- film of R32 Ni3Se2(10-11) on I41/amd ZrSiO4(110): r²SCAN+rVV10 with HSE06 band edges (remark: this method failed a lab check: a barrier's change between two metals on one substrate) electron barrier 1.85 eV, hole barrier 4.64 eV